[DFT-r2SCAN] CuBe2InTe4 [I-4]: magnetic moment = 0.00 μB/atom
[r2SCAN+rVV10] Mn4Fe3S8 [I-4m2]: magnetic moment = 0.40 μB/atom
[r2SCAN+rVV10] KNa2Nb3O9 [P3c1]: magnetic moment = 0.00 μB/atom
[r2SCAN+U] Mn2V5O8 [C2]: magnetic moment = 0.00 μB/atom
[r2SCAN+rVV10] RbTlNi3S4 [R3m]: magnetic moment = 0.00 μB/atom
[r2SCAN+U] Na2CrF4 [P21/c] (remark: the magnetic order is undecided): magnetic moment = 0.57 μB/atom
[DFT-HSE06] Ba2Bi2O5 [P2_1/m]: magnetic moment = 0.00 μB/atom
[r2SCAN+U] NiCo2O2F4 [P4_2/mnm]: magnetic moment = 0.67 μB/atom